At the r2SCAN meta-GGA level, 3C-GaP shows a k²_max (thickness-shear mode) of 0.3 %, a maximum e_31,f of 0.14 C m⁻² and a largest piezoelectric energy harvesting (PEH) figure of merit of 0.2 GPa.